formula, symmetry, system, theory, frequency below which heat is carried (50%) [cm-1], frequency below which heat is carried (90%) [cm-1]
CsCl-type RuSi, "Pm-3m, #221", at T = 600 K, r2SCAN, 163, 245